Calculated properties

trigonal Ba₁₂La₈Ti₇SnNb₈O₆₀ (space group P3m1)
functional: r2SCAN
unit cell volume: 1296 Å³
number of formula units Z: 1

monoclinic TaNbO₅ (space group Cc)
functional: r2SCAN
unit cell volume: 364.6 Å³
number of formula units Z: 4

tetragonal Sc₄Zn (space group I4/mmm)
functional: PBEsol
unit cell volume (10 atoms): 215.7 Å³
volume per atom: 21.57 Å³

Ag2SiP2 (space group I-42d)
functional: r2SCAN
unit cell volume (Z = 4): 367.0 Å³

rhombohedral Tl₂CdMnCl₆ (space group R-3)
functional: r²SCAN+U+rVV10
unit cell volume (hexagonal axes): 772.5 Å³
number of formula units Z: 3

cubic PaSc₃Pd₁₂ (space group Im-3m)
functional: r2SCAN
unit cell volume: 514.6 Å³
number of atoms in the cell: 32
volume per atom: 16.08 Å³

Ta3W2Rh (space group P4/mmm)
functional: r2SCAN
unit cell volume (Z = 1): 99.30 Å³
volume per atom: 16.55 Å³

MgAgAs-type LuAuSn
functional: PET-OMAD-S (machine-learned potential)
unit cell volume: 283.7 Å³
number of formula units Z: 4
volume per atom: 23.64 Å³

tetragonal ordered ZnTe₀.₅S₀.₅ (space group P-4m2)
functional: HSE06+D3
unit cell volume: 92.64 Å³
number of atoms in the cell: 4

orthorhombic TaHf₂MoCo₂ (space group Fmm2)
functional: r²SCAN+rVV10
unit cell volume: 375.7 Å³
number of formula units Z: 4

tetragonal ZrNb₄Mn₅ (space group P4/mmm)
functional: r2SCAN
unit cell volume (Z = 1): 154.3 Å³

HT-TiPtGe
functional: PET-OMAD-S (machine-learned potential)
unit cell volume: 183.3 Å³
number of formula units Z: 4
volume per atom: 15.28 Å³